DFT results

With r²SCAN, we obtain for ScY7O12 in C2/c, no. 15 a cell volume of 1162 Å³ and a number of formula units Z of 4.

With r2SCAN+U, we obtain for Sc3WO6 in R3 a volume of the unit cell (hexagonal axes, Z = 12) of 1445 Å³.

Calculations on ZnRh2Nb in I4/mmm, no. 139 with PBEsol yield a volume of the conventional unit cell of 114.6 Å³, a number of formula units Z of 2 and a volume per atom of 14.32 Å³.

With r²SCAN, we obtain for Mn4La11Ge6 in C2/m, no. 12 a cell volume (Z = 2) of 1173 Å³ and a volume per atom of 27.94 Å³.

Calculations on CuIn in Pm-3m with MACE-MPA-0 (machine-learned potential) yield a cell volume (2 atoms) of 35.56 Å³.

Calculations on Ga4MgO7 in C2/c, no. 15 with r²SCAN yield a volume of the unit cell of 588.8 Å³ and a number of formula units Z of 4.

With PBEsol, we obtain for GaMnTe2I in P2/m, no. 10 (remark: doubtful: it relaxed to a cell whose proportions differ from the given one's by over 8%) a volume of the conventional unit cell (Z = 1) of 144.6 Å³.

Calculations on InGe2TaO8 in I-4m2 with r²SCAN yield a unit-cell volume (Z = 2) of 273.4 Å³.

With r²SCAN, we obtain for Sc3PdAg3O8 in C2/m, no. 12 a unit cell volume of 426.6 Å³ and a number of formula units Z of 2.

With r²SCAN, we obtain for NbMnO4 in P-1, no. 2 a conventional cell volume of 132.1 Å³ and a number of formula units Z of 2.

With PET-OMAD-S+D3(BJ) (machine-learned potential), we obtain for Al2InTe3 in C2/m, no. 12 a cell volume V (24 atoms) of 709.1 Å³.

With PBEsol, we obtain for AlZn2Cu in Pmmn, no. 59 a cell volume V of 108.0 Å³ and a number of atoms in the cell of 8.

Calculations on corundum-type Nb2Mg4O9 with BLYP yield a unit cell volume of 339.3 Å³, a number of formula units Z of 2 and a volume per atom of 11.31 Å³.

With r2SCAN+rVV10, we obtain for BiIn2GaS6 in P21/m a cell volume (Z = 2) of 466.0 Å³.

With r2SCAN+U, we obtain for VTiO3 in Pna2_1, no. 33 a cell volume (Z = 8) of 443.2 Å³.

Calculations on Zn5La in P6/mmm, no. 191 with r²SCAN yield a unit cell volume of 107.1 Å³ and a number of atoms in the cell of 6.